Calculated properties

ZnGa2Bi2 [P4/mbm] by DFT-r2SCAN → calculated fundamental gap including spin–orbit effects 0.00 eV
AgIn12Bi3 [No. 123] by DFT-r2SCAN → calculated fundamental gap including spin–orbit effects 0.00 eV
Sr8SbP4 [No. 12] by r²SCAN+rVV10 → calculated fundamental gap including spin–orbit effects 0.00 eV
Au8InSb4 [No. 2] by DFT-r2SCAN → calculated fundamental gap including spin–orbit effects 0.00 eV